[RPBE] wurtzite SiC: unit cell volume = 42.91 Å³, number of formula units Z = 2
[MS0] Ge1 Ti1 Y1 (P4/nmm): unit cell volume (6 atoms) = 125.9 Å³, volume per atom = 20.98 Å³
[PBE+D3(BJ)] wurtzite CdS (P63mc): unit cell volume = 100.9 Å³, number of atoms in the cell = 4, volume per atom = 25.21 Å³
[MACE-MPA-0 (machine-learned potential)] Li2PbSi (P63/mmc): unit cell volume (8 atoms) = 183.3 Å³
[r2SCAN] MgAs2O6 (P42/mnm): unit cell volume (Z = 2) = 168.8 Å³
[r2SCAN] Cu1 O8 Sb2 Sr2 (C2/m): unit cell volume = 444.8 Å³, number of formula units Z = 2
[r²SCAN+rVV10] Ge6 Ir7 Y4 (Im-3m): unit cell volume (Z = 2) = 579.4 Å³
[HSE06] Hf2CSn (R-3m): unit cell volume (hexagonal axes, Z = 3) = 210.4 Å³
[LDA] Ga4 S3 Se1 (P3m1): unit cell volume = 172.4 Å³, number of formula units Z = 1, volume per atom = 21.55 Å³
[HSE06] C4 Ge2 Si5 Zr1 (P3m1): unit cell volume = 169.8 Å³, number of atoms in the cell = 12
[rVV10] Ge6 S1 Se1 Te4 (P3m1): unit cell volume (12 atoms) = 327.0 Å³
[PET-OMat-S (machine-learned potential)] Cl5 Cs2 Tl1 (I4mm): unit cell volume = 634.4 Å³, number of atoms in the cell = 16
[AM05] In2 N1 P1 (P3m1): unit cell volume = 82.57 Å³, number of atoms in the cell = 4
[PET-MAD-S 1.6 (machine-learned potential)] Bi1 Sb1 Se1 Te2 (Cm): unit cell volume (Z = 4) = 669.3 Å³
[r2SCAN] La1 Lu4 S12 Sc3 (Pm): unit cell volume = 443.9 Å³, number of formula units Z = 1
[r2SCAN] CuBe4Al (F-43m): unit cell volume = 227.5 Å³, number of formula units Z = 4